[r²SCAN] Pd3Se8 (#148): shear modulus = 12.8 GPa, Young's modulus = 35.8 GPa, Poisson ratio = 0.40, D_calc = 6.67 g cm⁻³, bulk modulus = 61.8 GPa, universal elastic anisotropy index = 3.8
[r²SCAN] CoNb4C2S4 (#10): shear modulus = 87.4 GPa, Young's modulus = 215 GPa, Poisson ratio = 0.23, D_calc = 6.00 g cm⁻³, bulk modulus = 128 GPa, universal elastic anisotropy index = 0.36
[r2SCAN+rVV10] Zr7N8 (#2): shear modulus = 156 GPa, Young's modulus = 384 GPa
[r²SCAN] Ti2In2N (P63/mmc): shear modulus = 59 GPa, Young's modulus = 152 GPa
[r²SCAN] Cu6Zn2Ge (#2): shear modulus = 33.8 GPa, Young's modulus = 93.9 GPa, Poisson ratio = 0.39, D_calc = 8.76 g cm⁻³, bulk modulus = 139 GPa, universal elastic anisotropy index = 7.1
[r2SCAN+U] RbFe3Mo2O11 (#150): shear modulus = 19 GPa, Young's modulus = 48 GPa
[r2SCAN+rVV10] C3H2K2O5 (#14): shear modulus = 12.6 GPa, Young's modulus = 33.2 GPa, Poisson ratio = 0.32, D_calc = 2.15 g cm⁻³, bulk modulus = 29.6 GPa, universal elastic anisotropy index = 0.36
[r²SCAN] LiZrSe2 (#141): shear modulus = 43 GPa, Young's modulus = 108 GPa
[r²SCAN] Ag2OF2 (#12): shear modulus = 4.5 GPa, Young's modulus = 13.0 GPa, Poisson ratio = 0.42, D_calc = 5.77 g cm⁻³, bulk modulus = 21.5 GPa, universal elastic anisotropy index = 8.1
[r²SCAN] Ni9InAl2 (#123): shear modulus = 89.8 GPa, Young's modulus = 233 GPa, Poisson ratio = 0.30, D_calc = 8.37 g cm⁻³, bulk modulus = 191 GPa, universal elastic anisotropy index = 1.2
[r²SCAN] Ni4BiSb12 (Im-3): shear modulus = 35.6 GPa, Young's modulus = 93.1 GPa, Poisson ratio = 0.31, D_calc = 7.97 g cm⁻³, bulk modulus = 80.7 GPa, universal elastic anisotropy index = 0.47
[r²SCAN] Sc6Pt5Ga (#10): shear modulus = 38.9 GPa, Young's modulus = 106 GPa, Poisson ratio = 0.37, D_calc = 10.1 g cm⁻³, bulk modulus = 131 GPa, universal elastic anisotropy index = 0.38
[r²SCAN] Na4(O2)3 (#161): shear modulus = 21 GPa, Young's modulus = 54 GPa
[GGA-PBEsol] SrCu4Sn2 (I4/mcm): shear modulus = 36 GPa, Young's modulus = 96 GPa
[r2SCAN+U+rVV10] FeCrO2F2 (#25): shear modulus = 54.5 GPa, Young's modulus = 133 GPa, Poisson ratio = 0.22, D_calc = 4.53 g cm⁻³, bulk modulus = 57.2 GPa, universal elastic anisotropy index = 3.7
[r²SCAN] BaMg2(PO4)2 (#148): shear modulus = 56 GPa, Young's modulus = 135 GPa